1. PtCu₆In (P6̄m2): r²SCAN cell volume V 105.0 Å³, number of formula units Z 1
2. Pb₂Mo₂NO₅ (P4/mmm): HSE cell volume V 125.3 Å³, number of formula units Z 1, volume per atom 12.53 Å³
3. InGaAl₂SbAs₃ (Cm): PET-OMAD-S (machine-learned potential) cell volume V 408.6 Å³, number of atoms in the cell 16
4. As2Te (P2/c): r2SCAN+D4 cell volume V 182.8 Å³, number of formula units Z 2
5. TiNb₃C₂N₂ (P6̄m2): MACE-MPA-0 (machine-learned potential) cell volume V (8 atoms) 86.34 Å³
6. Ni₂CuGa₂ (P4/mbm): r²SCAN cell volume V 124.2 Å³, number of atoms in the cell 10, volume per atom 12.42 Å³
7. TaMo₇ (P4/mmm): r²SCAN cell volume V 127.6 Å³, number of formula units Z 1
8. Cs₃FeO₃ (Amm2): r2SCAN+rVV10 cell volume V 339.2 Å³, number of formula units Z 2
9. CaTaO₂N (Pna2₁): HSE cell volume V 246.0 Å³, number of atoms in the cell 20, volume per atom 12.30 Å³
10. LiIrSe₂ (R3̄m): r2SCAN+rVV10 cell volume V (hexagonal axes) 219.8 Å³, number of formula units Z 3, volume per atom 18.32 Å³
11. Tl2Ti2O5 (C2/m): r²SCAN cell volume V 291.8 Å³, number of atoms in the cell 18
12. InGaAs₂ (P3m1): RPBE cell volume V 110.2 Å³, number of formula units Z 1